Calculated properties

Crystal & Symmetry & Functional & Result \\
\hline
CsCr3S3 & P63/m & r²SCAN & unit cell volume 330.8 Å³; number of formula units Z 2 \\
Bi4PoTe4Se & R3m & rev-vdW-DF2 & unit cell volume (hexagonal axes) 1025 Å³; number of formula units Z 3 \\
rhombohedral NaN3 & - & LDA & unit cell volume (hexagonal axes) 159.8 Å³; number of formula units Z 3; volume per atom 13.32 Å³ \\
Li3SbO4 & P2/c & r²SCAN & unit cell volume 150.7 Å³; number of formula units Z 2 \\
Ti2RuNi2Al5 & P4/mmm & SevenNet-0 (machine-learned potential) & unit cell volume (Z = 1) 141.3 Å³ \\
AgB3O5 & P212121 & HSE & unit cell volume 451.8 Å³; number of atoms in the cell 36 \\
Zr2Ni7 & C2/m & r²SCAN & unit cell volume (Z = 2) 227.4 Å³ \\
Li2Cu5Zn5 & C2/m & r²SCAN & unit cell volume (Z = 2) 300.0 Å³ \\